DFT results

Compound, Symmetry, Theory, Result
Mg2Ge2As3P, "C2, monoclinic", r2SCAN meta-GGA, C11 100 GPa; C12 49.1 GPa; C13 32.6 GPa; C22 98.2 GPa; C23 46.6 GPa; C33 109 GPa
NaV3(PO4)3, "Ima2, orthorhombic", r2SCAN+U, C44 67.1 GPa; C55 50.7 GPa; C66 46.5 GPa
Sr2PtInO6, P21/c, r2SCAN meta-GGA, C44 66.7 GPa; C55 57.1 GPa; C66 64.1 GPa; C15 -2.7 GPa; C25 -1.5 GPa; C35 1.9 GPa
Ag2SiTe3, "P2_1/c, monoclinic", r2SCAN+rVV10, C44 14.2 GPa; C55 15.5 GPa; C66 8.3 GPa; C15 -3.1 GPa; C25 3.7 GPa; C35 2.3 GPa
C2H7N4O5PZn, "P2_1/c, monoclinic", r2SCAN+rVV10, C11 51.2 GPa; C12 32.3 GPa; C13 27.6 GPa; C22 71.3 GPa; C23 28.2 GPa; C33 59.2 GPa
Mn3FeTe6, "R3, rhombohedral", r2SCAN meta-GGA, C15 0.3 GPa
Y2CuZnAs2O2, "P-4m2, tetragonal", r2SCAN meta-GGA, C11 173 GPa; C12 65.7 GPa; C13 51.1 GPa; C33 112 GPa; C44 30.5 GPa; C66 54.6 GPa
Ba2NiRhZn6, "R-3m, rhombohedral", r2SCAN meta-GGA, C11 96.7 GPa; C12 36.9 GPa; C13 47.1 GPa; C33 73.0 GPa; C44 37.6 GPa; C14 -24.0 GPa
CeIrSi, "P2_13, cubic", r2SCAN meta-GGA, C11 128 GPa; C12 106 GPa; C44 24.9 GPa
Li8IrO6, "R-3, rhombohedral", r2SCAN meta-GGA, C11 167 GPa; C12 106 GPa; C13 67.2 GPa; C33 176 GPa; C44 50.8 GPa; C14 -1.5 GPa
Ba4TaP4, "P4_2/nmc, tetragonal", r2SCAN+rVV10, C11 59.4 GPa; C12 44.5 GPa; C13 28.3 GPa; C33 74.4 GPa; C44 17.4 GPa; C66 32.1 GPa
Bi6ZnO8(SO4)2, "C2, monoclinic", r2SCAN meta-GGA, C44 29.9 GPa; C55 37.1 GPa; C66 20.4 GPa; C15 2.2 GPa; C25 -0.5 GPa; C35 -3.3 GPa